Calculated properties

Task: estimate the DFT (r2SCAN) result for Zn5Ga2 (I4/mmm).
Answer: E<sub>f</sub> 0.06 eV atom⁻¹

Q: What does hybrid DFT (HSE06) give for tetragonal Zr<sub>5</sub>Mg<sub>4</sub> (#139) (remark: doubtful: it includes the strain energy of another functional's geometry)?
A: The E<sub>f</sub> is 0.08 eV atom⁻¹.

Task: estimate the DFT (r2SCAN) result for NiPdSi (P4/nmm).
Answer: E<sub>f</sub> -0.65 eV atom⁻¹

Q: What does r2SCAN+rVV10 give for Fe5GeB2 (I4/mcm)?
A: The E<sub>f</sub> is -0.18 eV atom⁻¹.